{"compound": "Co2RhGa3", "space_group": "P4/mmm", "method": "r2SCAN", "volume [Å³ per atom]": 12}
{"compound": "MgGa2Se4", "space_group": "Fd-3m", "method": "LDA", "volume [Å³ per atom]": 23}
{"compound": "CFNSSn(011)", "space_group": "Pnma, orthorhombic", "system": "top layer S, then C, from the bulk band edges", "method": "HSE06", "surface ionization energy [eV]": 6.3}
{"compound": "Cl6CrRbTl2", "space_group": "P21/c, monoclinic", "method": "r2SCAN+U+rVV10", "sizes of spin moments (with spin-orbit coupling, Cr) [μB]": 2.74, "net spin moment (with spin-orbit coupling) [μB per formula unit]": 3.00}
{"compound": "Ba2Br6Co", "space_group": "P21/c, monoclinic", "method": "r2SCAN+U+rVV10", "mean Bader basin volume (Ba) [Å³]": 26.7, "mean Bader basin volume (Co) [Å³]": 11.7, "mean Bader basin volume (Br) [Å³]": 36.0}
{"compound": "B3Li5Na4O9", "space_group": "C2/c, monoclinic", "method": "r2SCAN", "elastic constant (C44) [GPa]": 13.4, "elastic constant (C55) [GPa]": 43.7, "elastic constant (C66) [GPa]": 28.0, "elastic constant (C15) [GPa]": -6.9, "elastic constant (C25) [GPa]": 1.7, "elastic constant (C35) [GPa]": -22.9}
{"compound": "EuK3O8V2", "space_group": "P21/m, monoclinic", "method": "r2SCAN", "electrons per atom (filled shells, K 3p)": 6.0, "band centre from the valence band top (filled shells, K 3p) [eV]": -11.58, "electrons per atom (filled shells, Eu 5d)": 1.2, "band centre from the valence band top (filled shells, Eu 5d) [eV]": -2.66, "electrons per atom (filled shells, Eu 4f)": 6.2, "band centre from the valence band top (filled shells, Eu 4f) [eV]": -0.84}
{"compound": "CaSn4Te5", "space_group": "Immm, orthorhombic", "method": "HSE06", "calculated least direct gap [eV]": 0.68, "calculated band gap with spin-orbit coupling [eV]": 0.40, "calculated least direct gap with spin-orbit coupling [eV]": 0.40}
{"compound": "Sb2Se2Te", "space_group": "R3m, rhombohedral", "method": "HSE06", "calculated band gap [eV]": 0.6}
{"compound": "Ca2Pt3Si4Zn", "space_group": "P-4m2, tetragonal", "method": "r2SCAN", "interband ε2 (3 eV)": 7.5, "interband ε2 (5 eV)": 7.5}
{"compound": "Ag13Pt2", "space_group": "P-1, triclinic", "method": "r2SCAN", "states at the Fermi level per eV per atom of its element (Pt 5d)": 0.33, "states at the Fermi level per eV per atom of its element (Ag 4d)": 0.038}
{"compound": "YZnAlGe2", "space_group": "P3m1", "method": "r2SCAN", "interband ε2 (3 eV)": 23, "interband ε2 (5 eV)": 12}
{"compound": "Al5Ba2LiMg2N8(01-1)", "space_group": "P-1, triclinic", "method": "r2SCAN", "surface semilocal ionisation energy [eV]": 2.45, "surface semilocal electron affinity [eV]": -0.37}
{"compound": "Nb3Ru", "space_group": "Cmcm", "method": "r2SCAN", "reflectance (450 nm) [%]": 62, "reflectance (550 nm) [%]": 67, "reflectance (633 nm) [%]": 68, "reflectance (650 nm) [%]": 69}
{"compound": "Ba2ClP7", "space_group": "P21/m, monoclinic", "method": "r2SCAN+rVV10 shifted to the HSE06 gap", "refractive index at long wavelengths": 2.63, "electronic permittivity": 6.91, "refractive index at 589 nm": 2.88, "birefringence at long wavelengths": 0.051, "birefringence at 589 nm": 0.127, "onset of direct absorption at 1 per μm [eV]": 2.60}
{"compound": "AlAs2Ge2LiSi5", "space_group": "C2/m, monoclinic", "method": "HSE06", "free path beyond which half of the heat is carried at 300 K by the Boltzmann equation in HSE06 [nm]": 86.1, "mean lattice thermal conductivity with one isotope of each element at 300 K by the Boltzmann equation in HSE06 [W/(m K)]": 11.17, "share of the heat-carrying phonons' scattering that is by four-phonon collisions at 300 K by the Boltzmann equation in HSE06 [%]": 14.9}
{"compound": "H12K2N6Sn(10-11)", "space_group": "R-3, rhombohedral", "system": "top layer H, then NH2, from the bulk band edges", "method": "r2SCAN", "surface ionization energy [eV]": 4.6}
{"compound": "TaB2(0001) [P6/mmm] on a Nd2O2Se(0001) [P-3m1] substrate", "method": "r2SCAN+rVV10 with HSE06 band edges", "remark": "this method failed a lab check: a barrier's change between two metals on one substrate; 4f levels left out", "electron barrier [eV]": 1.07, "hole barrier [eV]": 1.91}
{"compound": "HoZn2(101)", "space_group": "Imma, orthorhombic", "system": "top layer 2 Zn, then Ho", "method": "r2SCAN", "tensile surface stress averaged over directions [N/m]": 0.9}
{"compound": "CsS2Sc", "space_group": "C2/c, monoclinic", "method": "r2SCAN", "mean electronic relative permittivity": 3.362, "long-wavelength refractive index (mean over directions)": 1.833}
{"compound": "BaLi2MnO8V2", "space_group": "P-3, trigonal", "method": "r2SCAN + spin-orbit coupling", "magnetic anisotropy constant [MJ/m³]": 0.037, "magnetic anisotropy energy [meV per magnetic atom]": 0.040}
{"compound": "BaO16Pd8", "space_group": "Pc, monoclinic", "method": "r2SCAN", "mean Bader basin volume (Ba) [Å³]": 25.4, "mean Bader basin volume (Pd) [Å³]": 11.3, "mean Bader basin volume (O) [Å³]": 11.8}
{"compound": "AsO6SrTa", "space_group": "P312, trigonal", "method": "r2SCAN", "electronic permittivity": 3.61, "ionic permittivity": 9.85, "refractive index": 1.90, "birefringence": 0.271, "reflectance below the gap": 0.096, "electronic polarisability [Å³ per formula unit]": 13.5}
{"compound": "Sr2IrP", "space_group": "Amm2", "method": "r2SCAN+rVV10", "interband ε2 (3 eV)": 10, "interband ε2 (5 eV)": 5.2}
{"compound": "Bi2SrTe4", "space_group": "R-3m, rhombohedral", "method": "r2SCAN+rVV10", "rms displacement along one axis at 298 K (Sr) [Å]": 0.109, "rms displacement along one axis at 298 K (Bi) [Å]": 0.119, "rms displacement along one axis at 298 K (Te) [Å]": 0.109}
{"compound": "Ti6AlAs2", "space_group": "P-62m", "system": "Cd substituting for Al, 16.7% Cd", "method": "r2SCAN+D3(BJ)-ATM+SOC", "density of states within about 0.4 eV of the Fermi level [states/eV per atom]": 0.578}
{"compound": "KO2PbTl", "space_group": "C2/m, monoclinic", "method": "r2SCAN+rVV10", "energy above hull [meV/atom]": 55, "cohesive energy [eV/atom]": 3.58, "density [g/cm³]": 6.99, "formation energy with spin-orbit coupling [eV/atom]": -1.108}
{"compound": "Cs2N4NiO12(001)", "space_group": "P-1, triclinic", "system": "top layer CsO, then O, from the bulk band edges", "method": "r2SCAN+U", "surface electron affinity [eV]": 2.4}
{"compound": "SiAsSe3", "space_group": "R-3", "method": "r2SCAN+rVV10 shifted to the HSE06 gap", "calculated onset above band gap [eV]": 0.44, "onset of direct absorption at 10 per μm [eV]": 2.58, "direct absorption at 589 nm [per μm]": 0.65, "efficiency of an ideal solar cell 0.5 μm thick by direct absorption [%]": 16.5}
{"compound": "AuIr2Zr", "space_group": "P4/mmm, tetragonal", "system": "-2% strain applied along the [001] axis", "method": "HSE06", "calculated band gap [eV]": 0.0}
{"compound": "Sm3Co2Ge3", "space_group": "Cmcm", "method": "r2SCAN", "electrons per atom (filled shells, Ge 4p)": 3.1, "band centre from the Fermi level (filled shells, Ge 4p) [eV]": -2.54}
{"compound": "BiLi5O5", "space_group": "C2/m, monoclinic", "method": "r2SCAN shifted to the HSE06 gap", "onset of direct absorption at 1 per μm [eV]": 3.75, "calculated onset above band gap [eV]": 0.71, "onset of direct absorption at 10 per μm [eV]": 4.02, "direct absorption at 589 nm [per μm]": 0.00, "efficiency of an ideal solar cell 0.5 μm thick by direct absorption [%]": 0.4}